First-principles data

When orthorhombic Ta2Mo [Cmcm] is calculated with HSEsol+SOC, the unit-cell volume is 200.7 Å³ and the number of formula units Z is 4. We ran DFT (r2SCAN) on monoclinic K2Pt3TiI6Cl6 [C2/m] and found that its unit-cell volume is 1161 Å³, its number of atoms in the cell is 36 and its volume per atom is 32.25 Å³. We ran DFT (r2SCAN) on KLu2AgS4 [R3m] and found that its unit-cell volume (hexagonal axes) is 565.7 Å³ and its number of atoms in the cell is 24. We ran LAK on monoclinic Li6AlP3 [Cm] and found that its unit-cell volume is 299.2 Å³ and its number of atoms in the cell is 20. When gaspéite (nickel carbonate) is calculated with B3LYP, the unit-cell volume (hexagonal axes, 30 atoms) is 278.4 Å³. We ran DFT (r2SCAN) on Ce2Pt8P [Amm2] and found that its unit-cell volume (Z = 2) is 404.4 Å³. When orthorhombic TlGdMo2O8 [Pbcn] is calculated with r2SCAN+U, the unit-cell volume is 778.6 Å³, the number of atoms in the cell is 48 and the volume per atom is 16.22 Å³. When CsCaNpBr6 [P-31c] is calculated with r2SCAN+rVV10, the unit-cell volume (Z = 2) is 736.2 Å³.